formula; space group; method; result
orthorhombic ordered Mg0.75Cd0.25Po; Pmn2_1, no. 31; r2SCAN+rVV10; "cell volume V (16 atoms) 587.7 Å³; volume per atom 36.73 Å³"
orthorhombic Fe3CoPt2Ni2; Pmmm, no. 47; EAM (force field); "cell volume V 93.84 Å³; number of atoms in the cell 8"
WRh2Al; I4/mmm; GGA-PBEsol; cell volume V (8 atoms) 112.7 Å³
orthorhombic TlFe2S3; Cmcm, no. 63; GGA-PBE; "cell volume V (24 atoms) 534.7 Å³; volume per atom 22.28 Å³"
cubic RbLi3Zn4F12; Im-3, no. 204; r²SCAN; "cell volume V 446.4 Å³; number of atoms in the cell 40; volume per atom 11.16 Å³"
magnesia; -; r2SCAN+D3(BJ); "cell volume V 72.76 Å³; number of atoms in the cell 8"
tetragonal CaYNi2; P4/mmm, no. 123; HSE; "cell volume V 79.63 Å³; number of formula units Z 1"
cubic Al4As3Bi; P-43m, no. 215; LDA; "cell volume V 194.6 Å³; number of formula units Z 1"